Computed values

Calculations on carbon on the silicon site next to fluorine on the carbon site in 4H-SiC with r2SCAN yield a lowest total energy found for defects 3.61 Å apart minus that of the nearest pair in the +3 charge state of 1.82 eV.
With r2SCAN, we obtain for niobium on the hafnium site next to yttrium on the hafnium site in monoclinic HfO2 a lowest total energy found for defects 4.54 Å apart minus that of the nearest pair in the 0 charge state of 0.18 eV.